DFT results

Compound; Symmetry; Theory; Result
ZnRuH₂; R3̄m, no. 166; DFT-r2SCAN; "conventional cell volume (hexagonal axes) 100.1 Å³; number of atoms in the cell 12; volume per atom 8.340 Å³"
rock-salt SnSb; Fm3̄m, no. 225; DFT-PBEsol; "conventional cell volume 224.4 Å³; number of formula units Z 4; volume per atom 28.05 Å³"
InNiSr; C2/m, no. 12; DFT-r2SCAN; "conventional cell volume 299.0 Å³; number of formula units Z 4"
La4CSe3; P2/c; PET-OMat-S (machine-learned potential); conventional cell volume (16 atoms) 429.5 Å³